Calculated properties

* Cu3SbSe4 (space group I-42m): optB86b-vdW cell volume V (Z = 2) 366.6 Å³
* monoclinic ErHO2: r2SCAN cell volume V (8 atoms) 84.64 Å³
* CoNi4O8 (space group C2/m): r²SCAN+U cell volume V (26 atoms) 259.2 Å³, volume per atom 9.970 Å³
* Ag2GeSe2Te (space group Imm2): HSE06 cell volume V (Z = 2) 334.7 Å³, volume per atom 27.89 Å³